DFT results

Ba$_2$GaZn$_3$ [Fmmm, No. 69]
functional: r²SCAN
44 component of the elastic stiffness tensor in Voigt notation: 11.7 GPa
55 component of the elastic stiffness tensor in Voigt notation: 12.9 GPa
66 component of the elastic stiffness tensor in Voigt notation: 5.3 GPa

Ag$_2$BaO$_2$ [I4$_1$/amd, No. 141]
functional: r²SCAN shifted to the HSE06 gap
refractive index n (λ → ∞): 2.25
electronic dielectric constant: 5.04
n at 589 nm: 2.36
long-wavelength birefringence: 0.013
birefringence at a wavelength of 589 nm: 0.003
Abbe number: 14

(100) CoPd$_3$ surface [P4/mmm, No. 123], top layer a half-occupied layer of CoPd, then 2 Pd
functional: r²SCAN
E$_{surf}$: 1.81 J m-2

hexagonal Hf(10$\bar{1}$1)/monoclinic B$_4$C(010) stack
functional: r²SCAN+rVV10 with HSE06 band edges
remark: this method failed a lab check: a barrier's change between two metals on one substrate
barrier height Φ$_{Bn}$: 2.22 eV
barrier height Φ$_{Bp}$: 1.57 eV

VMoGe4 [C2/m]
functional: SevenNet-0 (machine-learned potential)
volume: 15.2 A^3/atom

monoclinic O$_2$Zr, pair made of a C-on-O substitution and a Ti-on-Zr substitution
functional: PBE0
remark: some electrons of C_O–Ti_Zr(-3) may be the host's own
trap level E$_t$ − E$_v$ (2-/3-): 5.14 eV

CuNb$_2$S$_4$ [P3m1, No. 156]
functional: r²SCAN+rVV10
mass per unit volume: 5.05 g/cc
signed distance to the hull of all other phases (positive above): 33 meV atom⁻¹
cohesion energy: 5.39 eV/atom
Fermi-level density of states: 0.36 per eV per atom

AlPS$_2$Se$_2$ [C2, No. 5]
functional: r²SCAN
frequency of the lowest Γ-point optical mode (negative values denote imaginary frequencies): 65.57 cm^-1
average ε$_∞$: 5.247
n$_{avg}$ (long-wavelength limit, mean over directions): 2.291